Calculated properties

Within PBEsol, quasi-harmonic to first order, CNiY [P42/mmc, No. 131] is found to have an αa at 300 K (PBEsol) of 4.0 ppm/°C, a b-axis coefficient of thermal expansion αb at 300 K calculated with PBEsol of 4.0 ppm/°C and a CTE ∥ c at 300 K (PBEsol) of 10.3 ppm/°C.